Formula; Space group; Theory; Remark; Result
scandium gallium aluminum oxide (Sc2GaAlO6); Cm, monoclinic; DFT-PBE; -; volume of the conventional unit cell (20 atoms) 226.4 Å³
Bi4TeSe5; Cm, monoclinic; PET-MAD-S 1.6+D3(BJ) (machine-learned potential); -; volume of the conventional unit cell (20 atoms) 595.6 Å³
BaTeCl; C2/m, monoclinic; DFT-PBEsol; -; volume of the unit cell (12 atoms) 393.9 Å³
gallium lutetium aluminum oxide (Ga2LuAlO6); R3, rhombohedral; DFT-PBEsol; -; "volume of the unit cell (hexagonal axes) 303.7 Å³; number of atoms in the cell 30"
Ag15Al16Se24S8Br; P1, triclinic; r2SCANh; -; unit cell volume (Z = 1) 1524 Å³
Ce6Ga2ON; Fm-3m; DFT-HSE06; doubtful; "unit cell volume 975.1 Å³; number of formula units Z 4; volume per atom 24.38 Å³"
barium titanium tin oxide (Ba2TiSnO6); P4/mmm, tetragonal; PET-OMat-S+D3(BJ) (machine-learned potential); -; "unit cell volume 136.4 Å³; number of formula units Z 1"
Na2LiFe2O5; P1; DFT-r2SCAN; -; "volume of the conventional unit cell 119.9 Å³; number of formula units Z 1"
B4Al2N3P3; C222, orthorhombic; MACE-MPA-0 (machine-learned potential); doubtful: it relaxed to a cell whose proportions differ from the given one's by over 8%; cell volume (24 atoms) 253.2 Å³
gallium indium antimonide (Ga3InSb4); P3m1, trigonal; PET-MAD-S 1.6+D3(BJ) (machine-learned potential); -; "unit cell volume 239.2 Å³; number of formula units Z 1"
titanium zirconium oxide (TiZrO4); Cmmm, orthorhombic; DFT-PBEsol; -; "unit cell volume 137.8 Å³; number of formula units Z 2"
actinium zinc iron oxide (Ac3ZnFe2O9); P-3m1, trigonal; r2SCAN+U; -; unit cell volume (Z = 1) 187.7 Å³
vacancy-ordered double perovskite potassium hexachlorotitanate(IV); Fm-3m, cubic; DFT-PBE; -; "unit cell volume 1005 Å³; number of atoms in the cell 36; volume per atom 27.91 Å³"
Ga2SiTe; I-42d, tetragonal; r2SCAN+rVV10; -; "volume of the unit cell 408.5 Å³; number of atoms in the cell 16; volume per atom 25.53 Å³"
Sn2Si5C; I-4, tetragonal; DFT-PBEsol; -; "unit cell volume (16 atoms) 314.8 Å³; volume per atom 19.68 Å³"
cubic CsHgCl3; -; DFT-PBEsol; doubtful; "cell volume V 147.0 Å³; number of atoms in the cell 5"